Computed values

| Formula | Space group | Case | Theory | Remark | Result |
|---|---|---|---|---|---|
| monoclinic boron carbide | Cm | free holes | r²SCAN+SOC | - | peak τ-scaled power factor σS²/τ at room temperature under the constraint abs(S) ≥ 100 μV K⁻¹ 3.7 ×10¹⁰ W/(m K² s) |
| AgBi3O2(PO4)2 | P1 | electrons | r²SCAN+SOC | - | highest power factor normalised by the relaxation time at room temperature 6.8 ×10¹⁰ W/(m K² s); highest power factor normalised by the relaxation time at 600 K 15 ×10¹⁰ W/(m K² s); highest power factor normalised by the relaxation time at 900 K 20 ×10¹⁰ W/(m K² s) |
| trigonal YAg2ScO4 | P-3m1 | free holes | r²SCAN+SOC | - | highest power factor normalised by the relaxation time at room temperature 35 ×10¹⁰ W/(m K² s); highest power factor normalised by the relaxation time at 600 K 60 ×10¹⁰ W/(m K² s); highest power factor normalised by the relaxation time at 900 K 74 ×10¹⁰ W/(m K² s) |
| monoclinic Sr2CrO5 | C2/m | mobile electrons | HSE06+SOC | The electrons are so heavy that they may hop rather than move in bands, which the calculation assumes | highest power factor normalised by the relaxation time at room temperature 9.7 ×10¹⁰ W/(m K² s); highest power factor normalised by the relaxation time at 600 K 10 ×10¹⁰ W/(m K² s); highest power factor normalised by the relaxation time at 900 K 9.3 ×10¹⁰ W/(m K² s) |
| tetragonal AgAlSiS4 | I-4 | mobile electrons | r²SCAN+SOC | - | peak τ-scaled power factor σS²/τ at room temperature under the constraint abs(S) ≥ 100 μV K⁻¹ 14 ×10¹⁰ W/(m K² s) |
| BiInS2 | C2/c | electrons | r²SCAN+SOC | The undoped crystal's own electrons and holes change the coefficient by 10 μV/K or more up to 10²¹ per cm³ at 300 K, up to 10²¹ at 600 K and up to 10²¹ at 900 K, and the second set's often at heavier doping and lower temperature too. Those values hang on the overlap, and on giving electrons and holes the same relaxation time. r2SCAN can close a real gap. HSE06 gives these bands no gap | highest power factor normalised by the relaxation time at 900 K 0.73 ×10¹⁰ W/(m K² s) |
| potassium rhodizonate (KC3O3) | - | mobile electrons | HSE06+SOC | - | highest power factor normalised by the relaxation time at room temperature 8.8 ×10¹⁰ W/(m K² s); highest power factor normalised by the relaxation time at 600 K 11 ×10¹⁰ W/(m K² s); highest power factor normalised by the relaxation time at 900 K 11 ×10¹⁰ W/(m K² s) |
| Pt2SeS | P-4m2 | holes | r²SCAN+SOC | The undoped crystal's own electrons and holes change the coefficient by 10 μV/K or more up to 10¹⁹ per cm³ at 600 K and up to 10²⁰ at 900 K, and the second set's often at heavier doping and lower temperature too. Those values hang on the gap, and on giving electrons and holes the same relaxation time. r2SCAN usually makes a gap too narrow. HSE06 gives these bands a gap of 1.38 eV | highest power factor normalised by the relaxation time at room temperature 29 ×10¹⁰ W/(m K² s); highest power factor normalised by the relaxation time at 600 K 72 ×10¹⁰ W/(m K² s); highest power factor normalised by the relaxation time at 900 K 110 ×10¹⁰ W/(m K² s) |